ZrV2C2 (space group R-3m) by DFT-r2SCAN -> unit cell volume (hexagonal axes) 177.2 Å³, number of formula units Z 3
TiIrPtAu (space group Pmmm) by DFT-PBEsol -> cell volume V (Z = 1) 60.11 Å³